We ran DFT-LDA on indium oxide (In₂O₃) [R3̄] (under +1.5% shear between [112̄0] and [11̄00]) and found that its energy relative to the unstrained cell is 0.711 meV/atom and its shear stress is 1.138 GPa. When NbVFe [Imma] (-2.4% biaxial strain in the (010) plane) is calculated with HSE, the density of states within about 0.2 eV of the Fermi level is 0.446 states/eV per atom, the energy relative to the unstrained cell is 24.11 meV/atom and the mean in-plane stress, positive in tension is -12.24 GPa. We ran r2SCAN with hybrid band edges on the a-Sc₀.₆Mg₀.₄O₁.₃–InGaSb₂ interface (remark: a learned potential made the glass; this method failed its lab check) and found that its electron barrier is 3.097 eV and its hole barrier is 2.835 eV. When PdPtCuIn [Pmmm] is calculated with r²SCAN, the states at the Fermi level is 0.21 per eV per atom. When K2NaIrH6 [Fm-3m] is calculated with r²SCAN, the field gradient Vzz (K) is 0.00 ×10²¹ V/m², the field gradient Vzz (Na) is 0.00 ×10²¹ V/m², the field gradient Vzz (Ir) is 0.00 ×10²¹ V/m², the field gradient Vzz (H) is 1.32 ×10²¹ V/m², the field gradient's asymmetry (H) is 0.00 and the quadrupole coupling size (H) is 0.091 MHz. When C₁₆H₁₄F₃N₃O₃ [P1̄] is calculated with r2SCAN+rVV10, the electrons per atom (filled shells, C 2p) is 2.5, the band centre from the valence band top (filled shells, C 2p) is -5.72 eV, the electrons per atom (filled shells, H 1s) is 0.6, the band centre from the valence band top (filled shells, H 1s) is -5.82 eV, the electrons per atom (filled shells, O 2p) is 4.7 and the band centre from the valence band top (filled shells, O 2p) is -3.82 eV. When PbZr₃O₈ [I4̄2m] is calculated with r²SCAN, the rms displacement at 298 K (Pb, c) is 0.091 Å, the rms displacement at 298 K (Pb, perpendicular to c) is 0.068 Å, the rms displacement at 298 K (Zr, c) is 0.066 Å, the rms displacement at 298 K (Zr, perpendicular to c) is 0.070 Å, the rms displacement at 298 K (O, c) is 0.076 Å and the rms displacement at 298 K (O, perpendicular to c) is 0.099 Å. When K2NiF4-type Sr₂FeO₄ is calculated with r²SCAN, the bulk modulus is 125 GPa.